According to r2SCAN, an O interstitial (O_i) in Ti3MoIr2 (Cmmm) has a binding energy of an extra oxygen atom to the host lattice of 1.80 eV, a ΔV_rel(O_i) of 9.9 Å^3 and a change in total magnetic moment of the cell on adding one O atom of 0.00 μB.